Within r2SCAN meta-GGA, Ga4Mo (space group Im-3m, no. 229) is found to have an average Bader volume of Mo of 18.3 Å^3 and an average Bader volume of Ga of 20.2 Å^3.